NbFeGa in Cmcm, no. 63 was studied in r2SCAN, where its cell volume V (24 atoms) equals 346.1 Å³.
ZnP$_2$N$_4$ in I$\bar{4}$2d, no. 122 was studied in r2SCAN, where its cell volume V equals 271.0 Å³, its number of formula units Z equals 4 and its volume per atom equals 9.680 Å³.
Ge$_3$C in P$\bar{4}$m2, no. 115 was studied in PBE, where its cell volume V (Z = 1) equals 70.90 Å³ and its volume per atom equals 17.72 Å³.
Nb$_3$AsP$_2$ in Fdd2, no. 43 was studied in PBEsol, where its cell volume V (48 atoms) equals 770.8 Å³.
Within r2SCAN, Na$_3$Ni$_2$O$_4$I in P2$_1$/m, no. 11 is found to have a cell volume V of 287.6 Å³ and a number of atoms in the cell of 20.
Within r2SCAN+rVV10, Nb$_6$FeSn$_2$ in P$\bar{6}$2m, no. 189 is found to have a cell volume V of 162.3 Å³ and a number of atoms in the cell of 9.
TiIr in Cmmm, no. 65 was studied in MACE-MPA-0 (machine-learned potential), where its cell volume V equals 119.5 Å³, its number of atoms in the cell equals 8 and its volume per atom equals 14.94 Å³.
InZr4Cu in P4/mmm was studied in PET-OMat-S (machine-learned potential), where its cell volume V equals 127.3 Å³ and its number of formula units Z equals 1.
rhombohedral Bi was studied in AM05, where its cell volume V (hexagonal axes, 6 atoms) equals 209.0 Å³.
Sc$_4$GaAl$_3$N$_8$ in Pm, no. 6 was studied in PBEsol, where its cell volume V equals 160.0 Å³ and its number of formula units Z equals 1.
Cs$_2$PbGe in I$\bar{4}$2d, no. 122 was studied in r2SCAN, where its cell volume V (Z = 16) equals 2810 Å³.
Within PBEsol, CoSb3 in Im-3 is found to have a cell volume V of 725.8 Å³ and a number of atoms in the cell of 32.
CaAl$_2$O$_4$ in C2/c, no. 15 was studied in r2SCAN, where its cell volume V (28 atoms) equals 303.2 Å³.
Within r2SCAN, Ca$_2$Ti$_2$O$_5$ in P4/mmm, no. 123 is found to have a cell volume V (Z = 1) of 108.8 Å³ and a volume per atom of 12.09 Å³.
NbO(AsO$_4$) in P4/n, no. 85 was studied in r2SCAN, where its cell volume V (Z = 2) equals 176.3 Å³.
Within GFN1-xTB (tight binding), ZrTa2Si9C12 in P31m is found to have a cell volume V (24 atoms) of 290.7 Å³ and a volume per atom of 12.11 Å³.